Simulation summary

At the r²SCAN level, WP (space group I41/amd) shows a unit cell volume of 238.3 Å³, a number of formula units Z of 8 and a volume per atom of 14.90 Å³.

At the GFN1-xTB (tight binding) level, Cu₆Sn (space group R3̄m) shows a cell volume V (hexagonal axes, Z = 3) of 295.2 Å³.

According to rev-vdW-DF2, B2 AlPd has a unit-cell volume of 28.96 Å³ and a number of formula units Z of 1.

According to r²SCAN+rVV10, MgGe2TeSe2 (space group P-3m1) has a unit cell volume of 138.5 Å³ and a number of formula units Z of 1.

According to rSCAN, Ni2AuPb (space group P4/mmm) has a cell volume V of 61.26 Å³ and a number of formula units Z of 1.

According to r²SCAN, SiTeO4 (space group P21/m) has a cell volume V of 167.4 Å³, a number of formula units Z of 2 and a volume per atom of 13.95 Å³.

According to r²SCAN, CuPd₂Sn (space group P6̄m2) has a volume of the conventional unit cell of 72.05 Å³ and a number of formula units Z of 1.

At the PET-OMat-S (machine-learned potential) level, BaCa₂S₃ (space group P3̄m1) shows a volume of the unit cell of 159.3 Å³, a number of atoms in the cell of 6 and a volume per atom of 26.55 Å³.

At the rVV10 level, SSc₄SeTe₄ (space group Pm) shows a conventional cell volume of 281.9 Å³ and a number of formula units Z of 1.

At the r²SCAN level, NiRuSnZn (space group F4̄3m) shows a cell volume of 228.0 Å³ and a number of atoms in the cell of 16.

According to r²SCAN+rVV10, elpasolite BiBr₆Cs₂Na has a conventional cell volume (40 atoms) of 1456 Å³.

According to r²SCAN, CoMn₂O₄Rb (space group I4̄) has a cell volume V (Z = 2) of 217.1 Å³.

According to GGA-PBEsol, Cd₂Pb₂Se₅Zn (space group R3m) has a conventional cell volume (hexagonal axes) of 903.3 Å³ and a number of atoms in the cell of 30.

At the vdW-DF-cx level, Sr2AgAuCu2Si4 (space group C222) shows a cell volume (20 atoms) of 368.1 Å³ and a volume per atom of 18.41 Å³.

According to r²SCAN, Nb₂O₆Sr (space group Pbcn) has a cell volume of 484.6 Å³ and a number of atoms in the cell of 36.

According to GGA-PBEsol, Cl₅Ta (space group C2/m) has a volume of the conventional unit cell of 2134 Å³ and a number of formula units Z of 12.

According to vdW-DF2, Co₃Mn (space group P4/mmm) has a volume of the unit cell of 97.07 Å³, a number of atoms in the cell of 8 and a volume per atom of 12.13 Å³.

According to r²SCAN+U, CeF₆V (space group C2/m) has a cell volume of 290.1 Å³ and a number of atoms in the cell of 16.

At the r²SCAN level, BiScTeO6 (space group P-31c) shows a unit cell volume (18 atoms) of 243.4 Å³.

At the GGA-PBEsol level, AlTe (space group Fm3̄m) shows a volume of the conventional unit cell (8 atoms) of 193.9 Å³.

According to optB88-vdW, B2 RhY (space group Pm3̄m) has a volume of the conventional unit cell (2 atoms) of 40.15 Å³.

According to HSE, AgAsGeP₂Si (space group P1) has a unit cell volume (Z = 2) of 251.9 Å³.

According to HSE06+D3, NiTe3O8 (space group Ia-3) has a conventional cell volume of 1192 Å³ and a number of atoms in the cell of 96.

According to r²SCAN, Al4Se3O2 (space group C2/m) has a unit-cell volume of 294.0 Å³ and a number of formula units Z of 2.

According to MACE-MPA-0 (machine-learned potential), HgSSeZn (space group P6₃mc) has a volume of the conventional unit cell of 203.0 Å³ and a number of formula units Z of 2.

According to LDA, As₂BIn (space group P3m1) has a unit cell volume of 79.26 Å³ and a number of atoms in the cell of 4.

According to HSE, Y2SiSe (space group P4/mmm) has a conventional cell volume of 97.18 Å³, a number of atoms in the cell of 4 and a volume per atom of 24.29 Å³.

At the GGA-PBEsol level, Br₃ClCs₆O (space group R3̄c) shows a volume of the unit cell (hexagonal axes) of 2676 Å³ and a number of formula units Z of 6.

According to r²SCAN, MgSeSiSr₄Te₂ (space group P6₃/mmc) has a conventional cell volume (18 atoms) of 586.1 Å³ and a volume per atom of 32.56 Å³.

At the r²SCAN level, ClNPt₂ (space group P4̄m2) shows a cell volume (Z = 1) of 62.04 Å³.

According to GGA-PBEsol, Cl₅Cs₃Mg (space group I4/mcm) has a cell volume (Z = 4) of 1223 Å³.

At the HSE level, Au₂PSe (space group R3̄m) shows a unit-cell volume (hexagonal axes, 12 atoms) of 222.5 Å³.